Computed values

We ran r2SCAN shifted to the HSE06 gap on YRhF₆ [#148] and found that its onset of direct absorption at 1 per μm is 4.58 eV, its calculated onset above band gap is 0.09 eV, its onset of direct absorption at 10 per μm is 7.81 eV, its direct absorption at 589 nm is 0.00 per μm and its efficiency of an ideal solar cell 0.5 μm thick by direct absorption is 0.0 %.

When Ba₂WO₅ [#62] is calculated with Slack's formula on r2SCAN's elastic constants, the lattice thermal conductivity at 300 K by Slack's formula is 2.6 W/(m K).

When La₃ZnSi₃ [#44] is calculated with r²SCAN, the field gradient Vzz (Zn) is 2.95 ×10²¹ V/m², the field gradient's asymmetry (Zn) is 0.40, the quadrupole coupling size (Zn) is 8.69 MHz and the highest NQR line (Zn) is 2.53 MHz.

When Al on Ti's site next to Nb on Ti's site in rutile TiO2 [P42/mnm] is calculated with HSE06 (remark: sensitive to the host's soft mode), the binding energy (positive if they attract) (Fermi level at the host's own trapped hole's level) is 0.05 eV, the binding energy (positive if they attract) (Fermi level at mid-gap) is 0.02 eV, the binding energy (positive if they attract) (Fermi level at the host's own trapped electron's level) is 0.11 eV and the binding energy (positive if they attract) (between neutral defects) is 2.86 eV.

When Y₂Pt₄InSi₃ [#115] is calculated with r²SCAN, the mean Bader basin volume (Y) is 15.1 Å³, the mean Bader basin volume (Pt) is 24.0 Å³, the mean Bader basin volume (In) is 16.6 Å³ and the mean Bader basin volume (Si) is 13.0 Å³.

We ran r²SCAN on SrPd₃Al₅ [#63] and found that its energy of formation is -0.71 eV/atom.

We ran PBEsol on MoRh₂ [#71] and found that its energy of formation is -0.18 eV/atom.

We ran sX-LDA on ScNb₃Zr₂ [#189] and found that its calculated band gap is 0.00 eV.

When CaIrAl [Pnma] is calculated with r²SCAN, the bulk modulus is 99 GPa.

We ran r2SCAN+rVV10 shifted to the HSE06 gap on ZrC₅H₅Br₃ [#2] and found that its refractive index at 589 nm (at 45° from b) is 2.03, its refractive index at 589 nm (at 25° from a) is 2.08 and its refractive index at 589 nm (at 43° from c) is 2.09.

When electrons as charge carriers in MgMoTeO₆ [#18] is calculated with r2SCAN+SOC, the Seebeck coefficient at 900 K (doping 1e+18 per cm³) is -785 μV/K, the Seebeck coefficient at 900 K (doping 1e+19 per cm³) is -586 μV/K, the Seebeck coefficient at 900 K (doping 1e+20 per cm³) is -388 μV/K and the Seebeck coefficient at 900 K (doping 1e+21 per cm³) is -194 μV/K.

We ran HSE06 on TlPb₂PuBr₈ [#10] and found that its calculated band gap is 2.80 eV.